* ordered Na₃.₅Li₀.₅B₂O₅ (P1): SevenNet-l3i5 (machine-learned potential) conventional cell volume 254.7 Å³, number of atoms in the cell 22, volume per atom 11.58 Å³
* TiTaO₄ (titanium tantalum oxide) (P2/c): DFT-PBEsol conventional cell volume 132.5 Å³, number of formula units Z 2
* intermetallic Zr₅Ni₃ (P4/mmm): vdW-DF3-opt2 conventional cell volume (8 atoms) 141.6 Å³, volume per atom 17.69 Å³
* Ga4AlP2As3 (Imm2): DFT-PBEsol conventional cell volume 433.8 Å³, number of atoms in the cell 20
* BeHgGe₂P₄ (Aem2): DFT-PBEsol conventional cell volume 627.8 Å³, number of formula units Z 4
* Sc₂CuSe (scandium copper selenide) (Cmcm): DFT-r2SCAN conventional cell volume (Z = 4) 305.6 Å³, volume per atom 19.10 Å³
* CdZn₄Te₅ (cadmium zinc telluride) (R3m): DFT-r2SCAN conventional cell volume (hexagonal axes) 895.4 Å³, number of formula units Z 3, volume per atom 29.85 Å³
* InGaAs2 (Pmn21): DFT-PBEsol conventional cell volume (8 atoms) 202.8 Å³
* AgInP2Se6 (P-31c): r2SCAN+rVV10 conventional cell volume (20 atoms) 489.6 Å³, volume per atom 24.48 Å³
* Hf4PbGeAs6 (I-42m): rMS-RPBEl conventional cell volume (Z = 2) 470.4 Å³
* RaPbWO6 (P312): DFT-r2SCAN conventional cell volume (9 atoms) 154.1 Å³, volume per atom 17.12 Å³
* Sn₂GeTe₄ (C2/m): DFT (LDA) conventional cell volume (14 atoms) 418.1 Å³, volume per atom 29.87 Å³
* intermetallic ReNiPt₄Ga₂ (R-3m): PET-OMat-S (machine-learned potential) conventional cell volume (hexagonal axes, Z = 3) 359.3 Å³
* Sr₂BiFeO₆ (strontium bismuth iron oxide) (Fm-3m): DFT-r2SCAN (remark: not the ground state) conventional cell volume (40 atoms) 533.2 Å³
* intermetallic LaRh₄In (F-43m): DFT-r2SCAN conventional cell volume 427.7 Å³, number of formula units Z 4, volume per atom 17.82 Å³
* α-antimony telluride: DFT (LDA) conventional cell volume (hexagonal axes, Z = 3) 460.8 Å³
* intermetallic Ag₃Ga₈ (Pm-3m): DFT-r2SCAN conventional cell volume 210.4 Å³, number of atoms in the cell 11, volume per atom 19.13 Å³
* Ta₇O₁₇ (tantalum oxide) (Pmmm): r2SCAN+rVV10 conventional cell volume (48 atoms) 882.7 Å³
* Bi2S5 (I4): r2SCAN+rVV10 conventional cell volume (Z = 8) 1614 Å³
* MoCoAl4 (R-3m): EAM (force field) (remark: doubtful: it relaxed to a cell whose proportions differ from the given one's by over 8%) conventional cell volume (hexagonal axes) 331.6 Å³, number of atoms in the cell 18
* Te₂Se₇ (P1): DFT-PBEsol conventional cell volume (9 atoms) 230.6 Å³
* MgMnTe₂ (magnesium manganese telluride) (P-4m2): PET-OMat-S+D3(BJ) (machine-learned potential) (remark: not the ground state) conventional cell volume 126.7 Å³, number of atoms in the cell 4
* HfVZr3S10 (P3m1): rev-vdW-DF2 conventional cell volume (Z = 1) 318.6 Å³
* LuAP (I4/mcm): MACE-MPA-0 (machine-learned potential) conventional cell volume 198.0 Å³, number of formula units Z 4
* AlInSSe2 (Cc): DFT-PBEsol conventional cell volume 512.1 Å³, number of formula units Z 4, volume per atom 25.60 Å³
* intermetallic Cd₂AuZn₃ (R-3m): MACE-MPA-0 (machine-learned potential) conventional cell volume (hexagonal axes, 18 atoms) 315.2 Å³
* CeYNi₆B₄ (cerium yttrium nickel boride) (P6/mmm): MACE-MPA-0 (machine-learned potential) conventional cell volume (Z = 1) 137.3 Å³
* VFe2Rh (F-43m): DFT-r2SCAN conventional cell volume 204.6 Å³, number of formula units Z 4
* Fr₃RbF₄ (francium rubidium fluoride) (Cmmm): DFT-r2SCAN conventional cell volume (16 atoms) 441.4 Å³
* FeBr3 (R-3): rev-vdW-DF2 conventional cell volume (hexagonal axes, 24 atoms) 647.6 Å³
* KAgO₂ (potassium silver oxide) (C2/c): r2SCAN+D4 conventional cell volume 308.8 Å³, number of formula units Z 4
* MoTc₂Si (molybdenum technetium silicide) (Fm-3m): revTPSS conventional cell volume 220.6 Å³, number of formula units Z 4